Calculated properties

compound	symmetry	system	theory	remark	result
Au2ZnIn	P21/m	-	r²SCAN	-	C46 9.1 GPa
Sr3PtGa10O20	C2/m, #12	-	r²SCAN	-	C11 141 GPa; C12 61.1 GPa; C13 72.8 GPa; C22 197 GPa; C23 85.6 GPa; C33 214 GPa
CuInBr4	P-42c, #112	-	r2SCAN + spin-orbit coupling	-	r2SCAN band gap with spin-orbit coupling 1.37 eV
La2SF4	R-3m, #166	-	r²SCAN	-	hull distance 0.0 meV per atom; cohesion energy 6.11 eV per atom; calculated density 5.65 g/cm3
CoRuAg16	C2/m, #12	-	r²SCAN	doubtful: it includes the strain energy of another functional's geometry	formation energy per atom 0.18 eV per atom
Mg3IrGa3	C2/m, #12	-	r²SCAN	-	imaginary dielectric function ε2 (interband only) at 3 eV 14; imaginary dielectric function ε2 (interband only) at 5 eV 5.3
potassium hexabromoosmate (K2OsBr6)	I4/mmm, #139	-	r2SCAN+rVV10	-	electron occupation of the 3p subshell per potassium atom 6.0; barycentre of the filled part of the K 3p band referenced to the valence band edge Ev -13.50 eV; electron occupation of the 5d subshell per osmium atom 6.3; barycentre of the filled part of the Os 5d band referenced to the valence band edge Ev -3.37 eV; electron occupation of the 4p subshell per bromine atom 5.4; barycentre of the filled part of the Br 4p band referenced to the valence band edge Ev -2.90 eV
Mn5Co6Al	P-3m1	-	r²SCAN	the magnetic order is undecided	net spin moment 1.67 μ_B/atom
CuFeO(PO4)	Pnma, #62	-	r2SCAN+U and HSE06	-	ε_inf 3.93; ionic dielectric constant 6.75; refractive index n 1.98; refractive index anisotropy (Δn) 0.098; reflectance in the transparent region below the gap 0.108; electronic polarisability 10.2 Å³ per formula unit
Ruddlesden-Popper Ba3Zr2S7	I4/mmm, #139	-	r2SCAN+rVV10	-	K0 67 GPa
amorphous B80N20 at 2.949 g/cm³	-	-	r2SCAN+rVV10	a learned potential made the glass; the glass is under strong stress; this method failed its lab check; its conductivities tend to be low	κAF at 600 K 2.91 W m⁻¹ K⁻¹
La3Ru2Ge3	C2/m, #12	+1% biaxial strain in the (010) plane	HSE	-	volume 24.1 Å^3/atom